Q: What does r2SCAN give for BaY3Ru [Pmma]?
A: The Ba 5p electron count per atom (filled states) is 5.9, the occupied Ba 5p band centre relative to EF is -14.14 eV, the Y 4d electron count per atom (filled states) is 2.0, the occupied Y 4d band centre relative to EF is -1.47 eV, the Ru 4d electron count per atom (filled states) is 7.5 and the occupied Ru 4d band centre relative to EF is -2.31 eV.

Q: What does PBEsol give for AlYO₃ perovskite (+2.4% uniaxial strain along [100])?
A: The theoretical Eg^dir is 5.695 eV.

Task: estimate the r2SCAN result for Ca3NTe [Pm-3m].
Answer: volume-specific absorption cross-section σ_abs/V of a small sphere in H₂O (400–700 nm) 9.5 μm²/μm³ and volume-specific absorption cross-section σ_abs/V of a small sphere in H₂O (700–1350 nm) 27 μm²/μm³

Task: estimate the HSE06 with spin–orbit coupling result for holes in Cu2CdSiTeS3 [Cm].
Answer: maximum PF/τ at 300 K 16 ×10¹⁰ W/(m K² s), maximum PF/τ at 600 K 38 ×10¹⁰ W/(m K² s) and maximum PF/τ at 900 K 57 ×10¹⁰ W/(m K² s)